Pb4SnTeS4 in R3m by DFT (r2SCAN) => band strength A of the most intense infrared absorption 6959 km/mol per formula unit, volume-normalised total infrared band strength 41.34 km/mol per Å³, IR intensity ratio I_max/ΣI 61 %, highest zone-centre vibrational wavenumber excluding the longitudinal-optical (LO) shift 230 1/cm